Computed values

* PbYb₃O (space group Pm-3m, #221), Sc on the Yb site (Sc_Yb), 16.7% Sc substitution: r2SCAN meta-GGA (remark: doubtful: the average over energy may be far from the value at the Fermi level itself, and can even change the other way) density of states within about 0.4 eV of the Fermi level 1.124 states/eV per atom
* PbMnBr2I2 (space group C2/m): HSE06+D3(BJ) (remark: without LO-TO splitting) highest zone-center phonon frequency 168 cm⁻¹